witherite (BaCO3) in Pnma by DFT (r2SCAN) → energy above the ground-state hull 0.0 meV/atom, crystal binding energy relative to isolated atoms 6.09 eV atom⁻¹, mass per unit volume 4.30 g/cm³; vs measured: density = 4.3 g/cm³ (synthetic)
Co5Al4Si in No. 123 by PBEsol+DMFT → largest long-lived d-shell local moment in the paramagnetic state 0.247 μ_B, maximum equal-time d-shell moment 1.325 μ_B, quasiparticle mass enhancement 1/Z 1.452
BaAg2ZrF8 in No. 10 by DFT (r2SCAN) (remark: has imaginary modes) → most imaginary phonon frequency -105 cm-1, max. phonon frequency 565 cm-1, highest longitudinal-optic mode frequency at the Brillouin zone centre 565 cm-1
Rb2ZrS3 in No. 63 by r2SCAN+rVV10 shifted to the HSE06 gap → n (E ∥ a, λ = 589 nm) 2.13, real part of the refractive index for E ∥ b at 589 nm 2.19, index of refraction along c at a wavelength of 589 nm 2.38
TlFeCrS3 in No. 11 by DFT (r2SCAN) → magnetic moment per atom 0.2 μ_B/atom
Ca4Cl3FAt4 in No. 121 by rVV10 → lowest q = 0 optical phonon frequency ν_opt (minus sign if imaginary) -55.23 cm-1
Na4AgPd3O8 in No. 12 by DFT (r2SCAN) → number of electrons in occupied 4d states per Ag atom 9.4, silver 4d band centre (filled states only, valence band top at zero) -3.86 eV, number of electrons in occupied 4d states per Pd atom 8.1, palladium 4d band centre (filled states only, valence band top at zero) -3.43 eV, number of electrons in occupied 2p states per O atom 5.0, oxygen 2p band centre (filled states only, valence band top at zero) -3.40 eV
Fe5Pt4Pd in P4/mmm, (110) surface, 7.6 Å film by DFT (PBEsol) → magnetic moment per atom 1.7 μ_B/atom
C12H20F2GeN2O2 in No. 15 by r2SCAN+SOC → magnitude of the valence-band spin splitting 0.00 meV, VB spin-splitting coefficient α 0.00 eV Å, conduction-band spin splitting Δ_c 0.00 meV, conduction band spin splitting parameter α_c 0.00 eV Å
full-Heusler LuPd2Sn by MACE-MPA-0 (machine-learned potential) → lowest q = 0 optical phonon frequency ν_opt (minus sign if imaginary) 75.01 cm-1
LuTi2Ga4 in No. 139, +2.4% [001] uniaxial strain by DFT (r2SCAN) (remark: without LO-TO splitting) → highest optical phonon frequency at Γ 293 cm-1
PtSeS in P3m1 by r2SCAN+SOC (remark: The undoped crystal's own electrons and holes change the coefficient by 10 μV/K or more up to 10¹⁸ per cm³ at 300 K, up to 10¹⁹ at 600 K and up to 10²⁰ at 900 K, and the second set's often at heavier doping and lower temperature too. Those values, of which some even have their sign reversed, hang on the gap, and on giving electrons and holes the same relaxation time. r2SCAN usually makes a gap too narrow. HSE06 gives these bands a gap of 0.58 eV) → Seebeck coefficient S of the undoped material at 300 K -223 uV/K, Seebeck coefficient S of the undoped material at 600 K -146 uV/K, Seebeck coefficient S of the undoped material at 900 K -112 uV/K